Computed values

## BaCs2P2O6 [R-3m, No. 166]
DFT-r2SCAN results
net moment: 0.00 μB/formula unit